Q: What does hybrid DFT (HSE06) give for HfZr$_{3}$Se$_{8}$ [R-3m]?
A: The computed band gap is 0.9 eV.

Q: What does DFT (PBEsol) give for the (010) surface plane of HfRuSi [Pnma] (t$_{film}$ = 6.1 Å)?
A: The density of states within about 0.2 eV of the Fermi energy is 0.647 states/eV per atom.

Q: What does DFT (r2SCAN) give for Y$_{3}$MgCo [P-1]?
A: The formation energy from the elements is 0.0 eV atom⁻¹.

Q: What does DFT (r2SCAN) give for RhIr2Zn3Ga3 [P-62m]?
A: The electron occupation of the 4d subshell per rhodium atom is 8.5, the barycentre of the filled part of the Rh 4d band referenced to the Fermi energy is -2.92 eV, the electron occupation of the 5d subshell per iridium atom is 8.3, the barycentre of the filled part of the Ir 5d band referenced to the Fermi energy is -2.73 eV, the electron occupation of the 3d subshell per zinc atom is 9.9 and the barycentre of the filled part of the Zn 3d band referenced to the Fermi energy is -7.46 eV.